First-principles data

compound  symmetry  method  result
NbSn2Se3S3  Cm  rVV10  conventional cell volume (Z = 2) 451.4 Å³
CdPbSeTe  P3m1  rVV10  conventional cell volume (8 atoms) 279.7 Å³
CaMoO3  C2/c  r2SCAN+U  unit cell volume (Z = 8) 487.2 Å³
CaSb2 (calcium diantimonide)  P2_1/m  r2SCAN  unit cell volume (Z = 2) 176.5 Å³
HgIn  R-3m  PBE  volume of the unit cell (hexagonal axes) 163.3 Å³; number of atoms in the cell 6; volume per atom 27.21 Å³
CsMgBr3 (cesium magnesium bromide)  P6_3/mmc  r2SCAN  cell volume 331.9 Å³; number of atoms in the cell 10
Sr2PdH6  I4/mmm  r2SCAN  unit cell volume (Z = 2) 208.6 Å³
hcp technetium  P6_3/mmc  LAK  conventional cell volume 29.44 Å³; number of atoms in the cell 2
Fe4Ni5  I4/mmm  EAM (force field)  unit cell volume 202.5 Å³; number of atoms in the cell 18; volume per atom 11.25 Å³
Y2CoNi5  R3m  r2SCAN  volume of the unit cell (hexagonal axes) 1022 Å³; number of formula units Z 9; volume per atom 14.20 Å³
LaNi7O12  Im-3  PET-OMat-S (machine-learned potential)  unit cell volume (40 atoms) 397.8 Å³; volume per atom 9.946 Å³
SiClF2  P-1  r2SCAN  volume of the unit cell 329.9 Å³; number of formula units Z 4
La3Sb2As  Immm  r2SCAN+rVV10  cell volume 395.9 Å³; number of formula units Z 2; volume per atom 32.99 Å³
bismite (bismuth oxide)  -  r2SCAN+rVV10  cell volume (20 atoms) 325.2 Å³
In5P4Sb  R3m  GFN1-xTB (tight binding)  volume of the conventional unit cell (hexagonal axes) 836.4 Å³; number of formula units Z 3; volume per atom 27.88 Å³
Zr2NbN3  P-3m1  PET-MAD-S 1.6 (machine-learned potential)  unit cell volume 70.30 Å³; number of atoms in the cell 6
LuFeNO  P4/mmm  r2SCAN  cell volume 47.26 Å³; number of formula units Z 1; volume per atom 11.82 Å³
Sr3MgCoO6  Cmcm  r2SCAN+U  volume of the unit cell (44 atoms) 596.2 Å³; volume per atom 13.55 Å³
WO3  Pm-3m  rev-vdW-DF2  conventional cell volume 55.91 Å³; number of atoms in the cell 4
CsCuTe  P6_3/mmc  PBEsol  volume of the conventional unit cell (6 atoms) 194.0 Å³
ZnCdS2  P-4m2  Stillinger-Weber (force field)  cell volume (4 atoms) 88.63 Å³
CoNiGeSi  P2_1/m  PBE  conventional cell volume 101.8 Å³; number of atoms in the cell 8; volume per atom 12.73 Å³
MoIrNi  P2_1/m  HSE06  cell volume V 79.24 Å³; number of atoms in the cell 6; volume per atom 13.21 Å³
Cs11La13N2Se6S17  Pm  r2SCAN  volume of the unit cell (49 atoms) 1582 Å³; volume per atom 32.29 Å³